crystal & symmetry & theory & direction-averaged hole mass [m₀] \\
\hline
orthorhombic CrSbS$_3$ & No. 62 & r2SCAN, averaged at 300 K & 0.90 \\
Sn2TeCl2 & R-3m & r2SCAN+rVV10, averaged at 300 K & 0.85 \\